Formula  Symmetry  Method  Energy at which direct absorption first reaches 1 per micrometre [eV]  Computed absorption onset energy minus bandgap [eV]  Energy at which direct absorption first reaches 10 per micrometre [eV]  Coefficient of direct absorption for 589 nm light [per μm]  Maximum theoretical PV efficiency for a 0.5-micrometer-thick absorber (direct absorption only) [%]
BiN2F5  Immm, orthorhombic  r2SCAN+rVV10 shifted to the HSE06 gap  4.77  0.35  5.17  0.00  0.0
BiCl2F  Immm, orthorhombic  r2SCAN+rVV10 shifted to the HSE06 gap  4.07  0.41  4.32  0.00  0.0
gadolinium vanadate  I4_1/amd, tetragonal  r2SCAN shifted to the HSE06 gap  4.77  0.25  5.20  0.00  0.0
C16H15FN2O4  P-1  r2SCAN+rVV10 shifted to the HSE06 gap  4.18  0.01  4.28  0.00  0.0
NaCdIn2(PO4)3  C2/c  r2SCAN shifted to the HSE06 gap  6.12  1.00  6.98  0.00  0.0
NaIF4  I4/mcm, tetragonal  r2SCAN shifted to the HSE06 gap  4.48  0.18  6.04  0.00  0.0
BaW2O4(PO4)2  P2_1/c, monoclinic  r2SCAN shifted to the HSE06 gap  5.39  0.05  5.76  0.00  0.0
PbInF4  P-1  r2SCAN shifted to the HSE06 gap  3.77  0.06  4.07  0.00  0.3
lead(II) phosphate  C2/c, monoclinic  r2SCAN shifted to the HSE06 gap  5.08  0.44  5.63  0.00  0.0
CuCdF5  P-1  r2SCAN shifted to the HSE06 gap  3.12  0.07  3.88  0.00  3.2
SrGa2GeO6  C2/c, monoclinic  r2SCAN shifted to the HSE06 gap  4.51  0.21  5.56  0.00  0.0
Rb2PbP4O12  I-4, tetragonal  r2SCAN shifted to the HSE06 gap with spin–orbit coupling  5.63  0.03  5.84  0.00  0.0